Simulation summary

Task: estimate the Boltzmann equation in the hybrid HSE06 result for orthorhombic SrV2O5 in #59.
Answer: HSE06 BTE fraction of phonon thermal conductivity arising from intermode tunneling at room temperature 4.17 % and mean ratio of phonon linewidth to phonon frequency at room temperature from the Boltzmann equation with HSE06 force constants 1.67 %